| formula | space group | system | method | remark | result |
|---|---|---|---|---|---|
| R-3m KSmS2(10-14) on F-43m GaAs(110) | - | - | r²SCAN+rVV10 with HSE06 band edges | 4f levels left out | valence band step from GaAs to KSmS$_{2}$ -1.37 eV; conduction band step from GaAs to KSmS$_{2}$ 0.420 eV |
| TaVC2 | Pmmn | - | r2SCAN meta-GGA | - | DOS near E$_{F}$ (about ±0.2 eV) 0.447 states/eV per atom; Hill shear modulus 218.5 GPa; isotropic Young's modulus in the Voigt–Reuss–Hill (VRH) scheme 532.5 GPa; ν (Hill average) 0.218; longitudinal wave velocity of the polycrystalline aggregate 7.615 km/s; shear sound speed (polycrystalline) 4.571 km/s |
| Ti$_{2}$Ni$_{9}$Sn | #123 | - | r2SCAN meta-GGA | - | PDOS(E$_{F}$) of titanium 3d orbitals per eV per atom of Ti 0.10; PDOS(E$_{F}$) of nickel 3d orbitals per eV per atom of Ni 0.13; PDOS(E$_{F}$) of tin 5s orbitals per eV per atom of Sn 0.017; PDOS(E$_{F}$) of tin 5p orbitals per eV per atom of Sn 0.22 |
| Sr2ScAlO5 | Cmc21 | at 300 K | r2SCAN meta-GGA | - | lattice thermal conductivity along the a axis within a single 100 nm grain 6.9 W/mK; lattice thermal conductivity κ$_{L}$ of an individual 100 nm crystallite along the b axis 2.0 W/mK; lattice thermal conductivity κ$_{L}$ of an individual 100 nm crystallite along the c axis 2.1 W/mK |
| amorphous As45S55 | - | - | r²SCAN with HSE06's shift | a learned potential made the glass; this method failed a lab check: Tauc gap, between like materials | theoretical Tauc gap 1.956 eV |
| Ge$_{2}$ON$_{2}$(110) grown on hexagonal MoS$_{2}$(0001) | - | - | r²SCAN+rVV10 with HSE06 band edges | - | valence band step from MoS$_{2}$ to Ge$_{2}$ON$_{2}$ -1.59 eV; conduction band step from MoS$_{2}$ to Ge$_{2}$ON$_{2}$ 1.42 eV |
| Ti$_{4}$FeZn$_{3}$ | #123 | - | r2SCAN meta-GGA | - | EFG tensor eigenvalue V$_{zz}$ for Fe -0.20 ×10²¹ V/m²; asymmetry parameter of the electric field gradient at Fe 0.00 |
| NbRu2Al | Fm-3m | +0.8% uniaxial strain along [001] | PBEsol+DMFT | - | maximum dynamically screened moment of a d shell in the paramagnetic state 0.056 Bohr magnetons; max. d-shell μ$_{inst}$ 1.649 Bohr magnetons |
| BiCuPtS$_{3}$ | #19 | - | r2SCAN meta-GGA | signs depend on the cell's orientation | SHG coefficient d$_{14}$ -113 pm/V |
| BaMg$_{2}$F$_{8}$ | #12 | - | r2SCAN meta-GGA | - | Mg NQCC (absolute value) 6.77 MHz; highest NQR transition frequency for Mg 1.88 MHz |
| InPSe2S2 | C2 | - | r2SCAN meta-GGA | - | RI for light linearly polarised in the direction θ = 57° (from z), φ = 0° (from x) 2.400; RI for light linearly polarised in the direction θ = 33° (from z), φ = 180° (from x) 2.443; n (E ∥ b) 2.473 |
| BaAuSn | #194 | - | rev-vdW-DF2 | doubtful: it includes the strain energy of another functional's geometry | E$_{f}$ -0.66 eV per atom |
| C14H24N2NiO15P4 | C2/c | - | r²SCAN+rVV10 | - | a-axis lattice constant 18.61 Å; lattice parameter b 17.38 Å; cell parameter along the c axis 7.194 Å; crystallographic density D$_{x}$ 1.942 g/cc; average nearest-neighbour interatomic distance 1.171 Å; conventional unit cell angle β 109.2 ° |
| Ca$_{6}$AgGa | #139 | - | r2SCAN meta-GGA | - | elastic stiffness constant C$_{11}$ 44.2 GPa; elastic stiffness constant C$_{12}$ 15.7 GPa; elastic stiffness constant C$_{13}$ 17.6 GPa; elastic stiffness constant C$_{33}$ 35.6 GPa; elastic stiffness constant C$_{44}$ 18.8 GPa; elastic stiffness constant C$_{66}$ 18.6 GPa |
| La2Pt4InGa3 | P-4m2 | - | r2SCAN meta-GGA | - | ħω_p (intraband, unscreened) 4.46 eV; smallest principal Drude plasma energy ħω_p 2.85 eV; first (lowest) plasmon energy 12.90 eV; −ε$_{1}$/ε$_{2}$ at 633 nm 0.28; solar-weighted absorptance of an optically thick sample 38 %; light transmittance τ$_{v}$ of a 10 nm layer 36 % |
| C$_{14}$H$_{12}$N$_{2}$O$_{4}$ | #2 | at a pressure of 3 GPa | GLLB-SC | - | hole eff. mass (directional harmonic avg.) 2.532 mₑ |